Computed values

Compound	Symmetry	System	Functional	Inverse electron lifetime due to polar phonons in the impurity-free crystal at 600 K [per ps]	AMSET-predicted Seebeck coefficient α at 600 K for 10¹⁹ cm⁻³ electron doping [uV/K]
Ga2PSb	I-42d, no. 122	temperature: 600, bands: hse06, carriers: electrons, doping: 19	AMSET without the carriers' screening of phonons (r2SCAN's bands fitted to HSE06's, with spin-orbit coupling)	18.4	-402